At the r²SCAN+rVV10 level, the (101) surface of In3GaSb4 (space group I-42m) (ending in half a plane of In over Sb) shows a displacement of surface indium atoms away from the middle of the slab of -0.86 Å.

According to r2SCAN, TaScSr2O6 (space group P21/c, #14) has an average on-site IFC (Sr) of 104 N/m, an average on-site IFC (Sc) of 266 N/m, an average on-site IFC (Ta) of 496 N/m and an average on-site IFC (O) of 187 N/m.

According to r²SCAN+rVV10, Cs2NiMnS4 (space group Fddd) has a Vzz(Cs) of 4.72 ×10²¹ V/m², a (Vxx − Vyy)/Vzz at the Cs site of 0.55, an absolute value of the nuclear quadrupole coupling constant of cesium of 0.392 MHz, a frequency of the uppermost Cs NQR line of 0.081 MHz, a Vzz(Ni) of 1.70 ×10²¹ V/m² and a (Vxx − Vyy)/Vzz at the Ni site of 0.21.

At the HSE06 level, Cl on O's site in CaHAsO4·H2O (space group Pbcn) (site 8d at 0.11 0.01 0.66) shows a (+1/-1) thermodynamic transition level above the valence band edge of 4.04 eV and a (+1/-1) thermodynamic transition level below the conduction band edge of 2.24 eV.

According to PBEsol, In2CuLiSe4 (space group I-42m, #121) has a formation enthalpy of -0.62 eV per atom.

At the r²SCAN+U level, PaPtFeO6 (space group P-31c, #163) shows a nearest-neighbour Pt–O distance of 2.03 Å, a nearest-neighbour Fe–O distance of 2.05 Å and a nearest-neighbour Pa–O distance of 2.18 Å.

At the r2SCAN level, TaV2Al4 (space group I4/mmm) shows a magnetic moment of 0.00 μB/atom.

At the r²SCAN shifted to the HSE06 gap level, AuF (space group I41/amd, #141) shows a n(0) of 2.29, an ε_inf of 5.26, a 589 nm refractive index of 2.50, a birefringence in the long-wavelength limit of 0.051, a birefringence at 589 nm of 0.091 and a threshold energy for direct absorption of 1 per micrometer of 2.06 eV.

At the r2SCAN level, Gd2SrO4 (space group Pnma, #62) shows a temperature derivative of thermal pressure in the a direction at 300 K of 3.5 MPa/K, a compressive thermal stress along b per unit temperature rise in a fixed cell at 300 K of 4.1 MPa/K and a thermal pressure coefficient along the c axis at 300 K of 3.2 MPa/K.

At the r2SCAN level, a neutral Ti vacancy in ScTiPd2 (space group P4/mmm) (32-atom cell) shows a N(E) within ~0.4 eV of EF of 0.950 states/eV per atom.

According to r2SCAN, ZnBaOTe (space group Cmcm, #63) has a bulk modulus B of 46 GPa.

At the r²SCAN+SOC level, IrRh3 (space group Cmmm) shows a N(E) within ~0.2 eV of EF of 1.195 states/eV per atom and an average Fermi velocity of 5.130 10⁵ m/s.